Formula & Space group & Case & Method & E_inv (G0W0, negative for inverted bands) [eV] & Lasting inversion energy E_inv at the G_0W_0 level [eV] \\
\hline
SrCdGe & Pnma & start: HSE06 & G0W0@HSE06 with spin-orbit coupling & 0.24 & 0.24 \\